Simulation summary

| Crystal | Symmetry | Method | Result |
|---|---|---|---|
| ZnInMoF6 | P312 | r²SCAN+U | mean phonon frequency (Zn) 182 cm-1; mean phonon frequency (In) 53 cm-1; mean phonon frequency (Mo) 221 cm-1; mean phonon frequency (F) 272 cm-1 |
| Ba4SnP4 | P4_2/nmc, no. 137 | r²SCAN+rVV10 | mean phonon frequency (Ba) 79 cm-1; mean phonon frequency (Sn) 142 cm-1; mean phonon frequency (P) 195 cm-1 |